Computed values

| Crystal | Symmetry | Theory | Result |
|---|---|---|---|
| Zr5Fe4Ag | P4/mmm, #123 | DFT (r2SCAN) | field gradient Vzz (Ag) -3.98 ×10²¹ V/m²; field gradient's asymmetry (Ag) 0.00 |
| Pd14PtIn | Amm2, #38 | DFT (r2SCAN) | field gradient Vzz (In) -1.29 ×10²¹ V/m²; field gradient's asymmetry (In) 0.62; quadrupole coupling size (In) 24.1 MHz; highest NQR line (In) 3.89 MHz |
| La3P2Se | Immm, #71 | r2SCAN+rVV10 | field gradient Vzz (P) 0.53 ×10²¹ V/m²; field gradient's asymmetry (P) 0.59; field gradient Vzz (Se) -1.88 ×10²¹ V/m²; field gradient's asymmetry (Se) 0.42 |
| CaMo3O(PO4)3 | P2_1/m, #11 | r2SCAN+U | field gradient Vzz (Ca) 1.40 ×10²¹ V/m²; field gradient's asymmetry (Ca) 0.86; quadrupole coupling size (Ca) 1.38 MHz; highest NQR line (Ca) 0.273 MHz |
| Sr2Ni4InAs3 | P-4m2, #115 | DFT (r2SCAN) | field gradient Vzz (Sr) -2.46 ×10²¹ V/m²; field gradient's asymmetry (Sr) 0.82; quadrupole coupling size (Sr) 18.1 MHz; highest NQR line (Sr) 2.85 MHz; field gradient Vzz (In) -14.1 ×10²¹ V/m²; field gradient's asymmetry (In) 0.00 |
| Ca3GeSi2O9 | P-1, #2 | DFT (r2SCAN) | field gradient Vzz (Ge) -11.7 ×10²¹ V/m²; field gradient's asymmetry (Ge) 0.46; quadrupole coupling size (Ge) 55.4 MHz; highest NQR line (Ge) 9.07 MHz |
| Ba(BF4)(PF6) | P-62m, #189 | DFT (r2SCAN) | field gradient Vzz (B) 0.075 ×10²¹ V/m²; field gradient's asymmetry (B) 0.75; quadrupole coupling size (B) 0.074 MHz; highest NQR line (B) 0.040 MHz; field gradient Vzz (P) -1.77 ×10²¹ V/m²; field gradient's asymmetry (P) 0.01 |
| Ba3SiBr2 | Immm, #71 | r2SCAN+rVV10 | field gradient Vzz (Si) -1.41 ×10²¹ V/m²; field gradient's asymmetry (Si) 0.73; field gradient Vzz (Br) 1.68 ×10²¹ V/m²; field gradient's asymmetry (Br) 0.50; quadrupole coupling size (Br) 12.6 MHz; highest NQR line (Br) 6.53 MHz |
| Na3Pb2NpSe6 | C2/m, #12 | r2SCAN+rVV10 | field gradient Vzz (Pb) 0.96 ×10²¹ V/m²; field gradient's asymmetry (Pb) 0.25 |
| BaSr3Cl8 | I4/mmm, #139 | r2SCAN+rVV10 | field gradient Vzz (Ba) 0.00 ×10²¹ V/m²; field gradient Vzz (Cl) -1.02 ×10²¹ V/m²; field gradient's asymmetry (Cl) 0.18; quadrupole coupling size (Cl) 2.01 MHz; highest NQR line (Cl) 1.01 MHz |
| C18H6Br2Cl6N | P-1, #2 | r2SCAN+rVV10 | field gradient Vzz (N) -9.43 ×10²¹ V/m²; field gradient's asymmetry (N) 0.31; quadrupole coupling size (N) 4.66 MHz; highest NQR line (N) 3.86 MHz |
| C6H7CdI2NO | P-1, #2 | r2SCAN+rVV10 | field gradient Vzz (O) 26.2 ×10²¹ V/m²; field gradient's asymmetry (O) 0.42; quadrupole coupling size (O) 16.2 MHz; highest NQR line (O) 4.71 MHz |